Within r²SCAN+U, NiV2O6 (space group P-1) is found to have a one-dimensional rms displacement of Ni atoms at 0 K of 0.040 Å, a one-dimensional rms displacement of V atoms at 0 K of 0.037 Å and a one-dimensional rms displacement of O atoms at 0 K of 0.057 Å.
Ba3Cr2S6 (space group R-3c) was studied in r2SCAN, where its one-dimensional rms displacement of Ba atoms at 0 K equals 0.040 Å, its one-dimensional rms displacement of Cr atoms at 0 K equals 0.043 Å and its one-dimensional rms displacement of S atoms at 0 K equals 0.052 Å.